{"formula": "In3Na5O4", "sg": "C2/m", "xc": "SevenNet-0 (machine-learned potential)", "unit cell volume (Z = 2) [Å³]": 446.2, "volume per atom [Å³]": 18.59}
{"formula": "L12 TiRh3", "xc": "rSCAN", "unit cell volume [Å³]": 55.86, "number of atoms in the cell": 4}